DFT results

With r2SCAN meta-GGA, we obtain for Zn₂SiO₄-III (No. 62) (at 300 K) an ω at 50% κ_ph accumulation of 50 1/cm and an ω at 90% κ_ph accumulation of 108 1/cm.
With r2SCAN meta-GGA, we obtain for Cs2Al2O(PO4)2 (P-1) (at 300 K) an ω at 90% κ_ph accumulation of 520 1/cm.
Calculations on MnGa₂MoO₆ (No. 15) (at 600 K) with r2SCAN+U yield an ω at 50% κ_ph accumulation of 64 1/cm and an ω at 90% κ_ph accumulation of 171 1/cm.
Calculations on L12 ScAl₃ (at 600 K) with r2SCAN meta-GGA yield an ω at 50% κ_ph accumulation of 184 1/cm and an ω at 90% κ_ph accumulation of 268 1/cm.
With r2SCAN+rVV10, we obtain for Sn(IO₃)₄ (No. 2) (at 300 K) an ω at 50% κ_ph accumulation of 44 1/cm and an ω at 90% κ_ph accumulation of 254 1/cm.
Calculations on MoI₃ (No. 193) (at 300 K) with r2SCAN+U+rVV10 yield an ω at 50% κ_ph accumulation of 27 1/cm and an ω at 90% κ_ph accumulation of 110 1/cm.
With r2SCAN meta-GGA, we obtain for Dy₂OS₂ (No. 14) (at 600 K) an ω at 50% κ_ph accumulation of 44 1/cm and an ω at 90% κ_ph accumulation of 135 1/cm.